| Crystal | Symmetry | Case | Method | Remark | Result | experiment |
|---|---|---|---|---|---|---|
| orthorhombic As2 Ba2 Mg1 | Cmc2<sub>1</sub> | barium vacancy (V<sub>Ba</sub>), Wyck. 4a, frac. coords. 0 0.04 0 | HSE06 hybrid DFT | further charges may be stable | transition level above valence band (+2/-2) 0.27 eV; transition level below conduction band (+2/-2) 1.20 eV | - |
| K2NaInP2 | Ibam | - | r2SCAN+rVV10 | - | energy above hull 0.0 meV/atom; cohesive energy 2.70 eV/atom; density 2.86 g/cm³ | K2NaInP2 (phase not stated): density 2.813 g/cm³ (orthorhombic, X-ray density) |